DFT results

Fe2VO4F2 in P42/mnm by r2SCAN+U => D<sub>calc</sub> 4.63 g/cc, signed distance to the hull of all other phases (positive above) 67 meV per atom
tetragonal BeAlF<sub>5</sub> in P4/n by r2SCAN => D<sub>calc</sub> 3.15 g/cc, signed distance to the hull of all other phases (positive above) 17 meV per atom, cohesive energy (E<sub>coh</sub>) 5.38 eV/atom
trigonal AlBPSb in P3m1 by PBEsol => average electron effective mass 0.26 m_0
LiHg2S2I in Cmc21 by r2SCAN => magnetic moment per atom 0.00 μB/atom